Compound	Space group	Case	Theory	Result
cerium uranium oxide Ce2U5O13	P1, #1	-	r2SCAN+U	theoretical density 9.40 g/cm^3; energy above the convex hull of competing phases -14 meV per atom
Al3AsSe3	Cm	-	r2SCAN+rVV10 with independent particles and HSE06's gap, at long wavelengths	zero-frequency birefringence at the independent-particle level 0.037; index of refraction n(λ → ∞) at the independent-particle level 2.48
tantalum tungsten germanide TaWGe	P3m1, #156	-	GGA-PBEsol	theoretical density 14.29 g/cm^3; mean nearest-neighbour (NN) spacing 2.646 Å; unit cell dimension a 3.157 Å; c lattice constant 5.888 Å; average Ge-site bond length (6 nearest neighbors) 2.689 Å
intermetallic Cu2Al3	P-3m1, #164	substitutional platinum impurity at the copper site, 1 in 12	rVV10	electronic DOS in a window of about ±0.4 eV centered on the Fermi energy 0.269 states/eV per atom
MgPdS2O8	P2_1/c, #14	-	r²SCAN	theoretical density 3.85 g/cm^3; energy above the convex hull of competing phases 41 meV per atom; cohesive energy Ec 4.43 eV atom⁻¹
WS2 (tungsten disulfide)	P6_3/mmc, #194	2D slab, 2 layers	PBE+D3(BJ)	cleavage energy Ecl 0.6 J m⁻²
10 µm of 3C-C, doped to 2e15 cm⁻³	-	-	GGA-PBEsol	formation energy with respect to the binary compounds 0.0 meV per atom
CsAlTe2	C2/c	-	r²SCAN	mean atomic volume 42 Å3/atom
intermetallic LaAu	Cmcm, #63	at 2 GPa	WC	minimum optical phonon frequency ω_min at the Γ point (imaginary modes negative) 68.30 cm^-1
lithium terbium copper phosphide LiTbCu2P2	P-3m1, #164	-	r²SCAN	mean atomic volume 15 Å3/atom
calcium chromium sulfide CaCrS4	I4_1/amd, #141	-	GGA-PBEsol	minimum optical phonon frequency ω_min at the Γ point (imaginary modes negative) -53.82 cm^-1
silver vanadium chloride AgVCl6	Fddd, #70	-	HSE06	calculated Eg (direct) 1.62 eV
yttrium scandium aluminum nitride YScAlN3	P3m1, #156	-	GGA-PBEsol	theoretical density 4.996 g/cm^3; mean nearest-neighbour (NN) spacing 2.209 Å; unit cell dimension a 3.181 Å; c lattice constant 15.39 Å; average Al-site bond length (6 nearest neighbors) 2.148 Å
hafnium tin carbide HfSnC2	P-4m2, #115	-	GGA-PBEsol	bulk modulus K 144 GPa
Ba4P2O	I4/mmm, #139	-	r2SCAN+rVV10	calculated band gap 0.9 eV
TlNi2S2	I4/mmm	(103) surface, no spin	GGA-PBE	surface energy 0.2 J m⁻²